We ran PBEsol on Al5Ni4Ti (space group No. 123) and found that its min. optical phonon freq. at Γ (imag. as negative) is 94.80 cm-1, its phonon-limited basal-plane resistivity at room temperature is 11.56 μΩ cm, its c-axis resistivity due to electron-phonon scattering at room temperature is 17.37 μΩ cm, its total EPC strength λ is 0.267 and its average distance an electron travels between collisions at room temperature is 10.04 nm.
We ran PBEsol on CoMo3 (space group Immm) (+1% uniaxial strain along [001]) and found that its min. optical phonon freq. at Γ (imag. as negative) is 125.1 cm-1.
When Sc4P3Bi (space group No. 221) is calculated with SOGGA11, the min. optical phonon freq. at Γ (imag. as negative) is 69.88 cm-1.
We ran PBEsol on CaRbCsCl4 (space group No. 107) (ε_biax = -1.2% in the (001) plane) and found that its min. optical phonon freq. at Γ (imag. as negative) is 22.27 cm-1, its mean electronic dielectric constant ε_∞ is 2.626, its long-wavelength index of refraction (isotropic average) is 1.620 and its birefringence (n_e − n_o) is -0.001.
When GaInAl2AsSb3 (space group No. 38) (constrained to the Al2InGaPSb3 lattice) is calculated with vdW-DF2, the min. optical phonon freq. at Γ (imag. as negative) is 32.71 cm-1.
When SnTiHf2C4 (space group No. 156) is calculated with MACE-MPA-0+D3(BJ) (machine-learned potential), the min. optical phonon freq. at Γ (imag. as negative) is 61.41 cm-1.
When PdCo3Si4 (space group No. 146) is calculated with PET-OMat-S (machine-learned potential), the min. optical phonon freq. at Γ (imag. as negative) is 128.8 cm-1.
We ran PET-OMat-S (machine-learned potential) on Lu3YS8 (space group No. 1) and found that its min. optical phonon freq. at Γ (imag. as negative) is 62.63 cm-1.
We ran PBEsol on MgBaS2O8 (space group No. 148) ((10-10) plane strained biaxially by +2.4%, remaining dimensions unchanged) and found that its min. optical phonon freq. at Γ (imag. as negative) is 71.89 cm-1, its mean electronic dielectric constant ε_∞ is 2.740 and its long-wavelength index of refraction (isotropic average) is 1.655.
When Cs2Al2P2S (space group C2/m) (+2% biaxial strain in the (001) plane) is calculated with HSE12s+SOC, the min. optical phonon freq. at Γ (imag. as negative) is 49.95 cm-1.
We ran HISS on TaAs2 (space group No. 181) and found that its min. optical phonon freq. at Γ (imag. as negative) is 46.87 cm-1.
We ran PBEsol on Al2CuLiTe4 (space group No. 82) and found that its min. optical phonon freq. at Γ (imag. as negative) is 50.50 cm-1, its mean electronic dielectric constant ε_∞ is 8.146, its long-wavelength index of refraction (isotropic average) is 2.854 and its birefringence (n_e − n_o) is 0.000.
When HgZn4Se2Te3 (space group R3m) is calculated with PET-OMat-S+D3(BJ) (machine-learned potential), the min. optical phonon freq. at Γ (imag. as negative) is 17.96 cm-1.
We ran PBEsol on BiMgNaO4 (space group No. 82) (under an applied pressure of 20 GPa) and found that its min. optical phonon freq. at Γ (imag. as negative) is 65.45 cm-1.
We ran BLYP+D3(BJ) on ZnSiN2 (space group No. 160) and found that its min. optical phonon freq. at Γ (imag. as negative) is 171.7 cm-1.
We ran PBEsol on BaCuO2 (space group Cmcm) and found that its min. optical phonon freq. at Γ (imag. as negative) is 69.05 cm-1.
We ran MACE-MPA-0 (machine-learned potential) on Pt2YbSi2 (space group No. 139) and found that its min. optical phonon freq. at Γ (imag. as negative) is 73.03 cm-1.
We ran r2SCAN on HfPdCuGe2 (space group I-4m2) and found that its min. optical phonon freq. at Γ (imag. as negative) is 84.41 cm-1.
We ran PBEsol on ScCsO2 (space group No. 129) and found that its min. optical phonon freq. at Γ (imag. as negative) is 60.49 cm-1, its mean electronic dielectric constant ε_∞ is 3.677, its average lattice thermal conductivity at room temperature is 4.021 W/mK, its phonon thermal conductivity κ_ph in the plane normal to c at room temperature is 5.253 W/mK, its isotopically pure lattice thermal conductivity κ_pure at room temperature, averaged over x, y and z is 4.029 W/mK and its long-wavelength index of refraction (isotropic average) is 1.917.
We ran SevenNet-0 (machine-learned potential) on Li3SbSSe3 (space group No. 160) and found that its min. optical phonon freq. at Γ (imag. as negative) is 59.21 cm-1.
When Ge5Si3 (space group No. 8) (ε_biax = +2% in the (010) plane) is calculated with r2SCAN, the min. optical phonon freq. at Γ (imag. as negative) is 77.67 cm-1.
When Cd5STe4 (space group No. 82) is calculated with PBEsol, the min. optical phonon freq. at Γ (imag. as negative) is 40.55 cm-1.
We ran LDA on Sc3N2 (space group R-3m) and found that its min. optical phonon freq. at Γ (imag. as negative) is 141.0 cm-1.
We ran PET-OMat-S (machine-learned potential) on SnCdPb3S5 (space group No. 160) (uniaxial [0001] strain of -0.5%) and found that its min. optical phonon freq. at Γ (imag. as negative) is 31.14 cm-1.